First-principles data

At the r2SCAN+SOC level, Cu₃TlSe₂ in #12 shows a unit cell volume (24 atoms) of 471.3 Å³.
According to r2SCAN+rVV10, Sr2Nb3Ru8Sn5 in I4/mmm has a unit cell volume (36 atoms) of 686.9 Å³ and a volume per atom of 19.08 Å³.
At the SevenNet-l3i5 (machine-learned potential) level, PdAuAgIn in I-4m2 shows a unit cell volume of 143.7 Å³ and a number of atoms in the cell of 8.
According to r2SCAN, Rb₂CaWO₁₀P₂ in #5 has a unit cell volume (Z = 8) of 2029 Å³.
At the PET-MAD-S 1.6 (machine-learned potential) level, SrS2 in I4/mmm shows a unit cell volume (Z = 2) of 156.0 Å³.
According to SevenNet-0 (machine-learned potential), Au₉Fe₇ in #139 (remark: not the ground state) has a unit cell volume (Z = 2) of 501.0 Å³.
According to OFR2, MoKCs₂Cl₆ in #225 has a unit cell volume of 1213 Å³ and a number of formula units Z of 4.
At the vdW-DF3-opt2 level, AgCrTa₂ in #123 shows a unit cell volume of 64.81 Å³ and a number of formula units Z of 1.